Computed values

| Compound | Symmetry | Method | Remark | Polycrystalline longitudinal elastic wave velocity v_l [km/s] | Transverse elastic wave velocity in the polycrystal [km/s] | Θ_D (elastic) [K] |
|---|---|---|---|---|---|---|
| yttrium manganese germanide YMnGe₂ | Cmcm | PBEsol | not the ground state | 4.555 | 2.066 | 262.8 |